1. As2SO in P-1, #2: rVV10 unit cell volume 169.3 Å³, number of formula units Z 2
2. K4PbO3 in P21, #4: r2SCAN meta-GGA cell volume V 343.8 Å³, number of formula units Z 2
3. bromotrifluoromethane in Cmc21, #36: optB88-vdW cell volume V 322.9 Å³, number of atoms in the cell 20, volume per atom 16.14 Å³
4. In3Ga2P4As in R3m, #160: MACE-MPA-0 (machine-learned potential) volume of the unit cell (hexagonal axes) 749.4 Å³, number of formula units Z 3
5. CoPt2 in Immm: optB86b-vdW unit cell volume 84.28 Å³, number of atoms in the cell 6, volume per atom 14.05 Å³
6. NbTi2 in Fd-3m, #227: DFT-LDA (remark: doubtful) cell volume (24 atoms) 390.1 Å³
7. Cs2AgVS4 in Fddd, #70: r2SCANh volume of the conventional unit cell 2026 Å³, number of formula units Z 8, volume per atom 31.66 Å³
8. Y4NiCu3 in P4/mmm: r2SCAN+rVV10 unit-cell volume 160.7 Å³, number of atoms in the cell 8, volume per atom 20.08 Å³
9. GeSi3 in P-4m2, #115: r2SCAN meta-GGA unit cell volume (4 atoms) 82.88 Å³, volume per atom 20.72 Å³
10. AgAl in P42/mmc, #131: AM05 unit-cell volume (Z = 4) 128.5 Å³
11. CoSb2MnO6 in C2/c, #15: PBE+U cell volume (40 atoms) 542.8 Å³, volume per atom 13.57 Å³
12. Ga3AlN4 in Cm, #8: DFT (PBEsol) unit cell volume 178.2 Å³, number of formula units Z 2
13. Al4TeSeS2 in P3m1, #156: PBE+D3(BJ) volume of the unit cell 193.9 Å³, number of formula units Z 1
14. lithium aluminum disulfide in P41212, #92: r2SCAN+rVV10 unit cell volume 324.0 Å³, number of formula units Z 4, volume per atom 20.25 Å³
15. vanadium pentoxide in Cc, #9: r2SCAN+rVV10 unit cell volume (Z = 4) 358.4 Å³
16. Sr4NiAu in P4/mmm, #123: r2SCAN+rVV10 unit-cell volume 205.8 Å³, number of formula units Z 1